Ba2HI2Cl in P-4m2 by r2SCAN+rVV10 shifted to the HSE06 gap => E_onset (direct absorption, α = 1/μm) 4.06 eV, calculated absorption onset relative to the band gap 0.12 eV, E_onset (direct absorption, α = 10/μm) 4.88 eV, direct absorption coefficient at 589 nm 0.00 per μm, ideal PCE at 0.5 μm absorber thickness (direct transitions only) 0.0 %
SrZnSn(PO4)2 in P-1 by r2SCAN shifted to the HSE06 gap => E_onset (direct absorption, α = 1/μm) 4.53 eV, calculated absorption onset relative to the band gap 0.01 eV, E_onset (direct absorption, α = 10/μm) 4.54 eV, direct absorption coefficient at 589 nm 0.00 per μm, ideal PCE at 0.5 μm absorber thickness (direct transitions only) 0.0 %
C14H14CuN2O6 in P-1 by r2SCAN+rVV10 shifted to the HSE06 gap => E_onset (direct absorption, α = 1/μm) 3.86 eV, calculated absorption onset relative to the band gap 0.00 eV, E_onset (direct absorption, α = 10/μm) 6.25 eV, direct absorption coefficient at 589 nm 0.00 per μm, ideal PCE at 0.5 μm absorber thickness (direct transitions only) 0.1 %
C6H2CdN2O4 in P2_1/c by r2SCAN+rVV10 shifted to the HSE06 gap => E_onset (direct absorption, α = 1/μm) 3.83 eV, calculated absorption onset relative to the band gap 0.21 eV, E_onset (direct absorption, α = 10/μm) 4.06 eV, direct absorption coefficient at 589 nm 0.00 per μm, ideal PCE at 0.5 μm absorber thickness (direct transitions only) 0.2 %
Mg2TaN3 in C2/c by r2SCAN shifted to the HSE06 gap => E_onset (direct absorption, α = 1/μm) 3.45 eV, calculated absorption onset relative to the band gap 0.79 eV, E_onset (direct absorption, α = 10/μm) 3.61 eV, direct absorption coefficient at 589 nm 0.00 per μm, ideal PCE at 0.5 μm absorber thickness (direct transitions only) 1.1 %
CaCrO4 in Cmcm by r2SCAN shifted to the HSE06 gap => E_onset (direct absorption, α = 1/μm) 3.93 eV, calculated absorption onset relative to the band gap 0.25 eV, E_onset (direct absorption, α = 10/μm) 4.13 eV, direct absorption coefficient at 589 nm 0.00 per μm, ideal PCE at 0.5 μm absorber thickness (direct transitions only) 0.2 %
C13H18N2O6 in P-1 by r2SCAN+rVV10 shifted to the HSE06 gap => E_onset (direct absorption, α = 1/μm) 4.06 eV, calculated absorption onset relative to the band gap 0.01 eV, E_onset (direct absorption, α = 10/μm) 4.12 eV, direct absorption coefficient at 589 nm 0.00 per μm, ideal PCE at 0.5 μm absorber thickness (direct transitions only) 0.0 %
PaO2I in Cmcm by r2SCAN+rVV10 shifted to the HSE06 gap => E_onset (direct absorption, α = 1/μm) 2.83 eV, calculated absorption onset relative to the band gap 0.11 eV, E_onset (direct absorption, α = 10/μm) 3.16 eV, direct absorption coefficient at 589 nm 0.00 per μm, ideal PCE at 0.5 μm absorber thickness (direct transitions only) 5.9 %